Computed values

Within r²SCAN+rVV10, Cs$_{2}$BiBr$_{6}$ (Fm-3m) is found to have a volume of the unit cell of 1286 Å³, a number of formula units Z of 4 and a volume per atom of 35.73 Å³.